| Formula | Space group | Functional | Result |
|---|---|---|---|
| PbO | Amm2 | PET-OMAD-S (machine-learned potential) | cell volume 282.0 Å³; number of atoms in the cell 12; volume per atom 23.50 Å³ |
| WMoS4 | P-6m2, No. 187 | r2SCAN+rVV10 | cell volume 118.2 Å³; number of formula units Z 1; volume per atom 19.70 Å³ |